Computed values

When Bi3SbS3 (P21/m) is calculated with r2SCAN meta-GGA, the unit cell volume is 441.7 Å³ and the number of atoms in the cell is 14.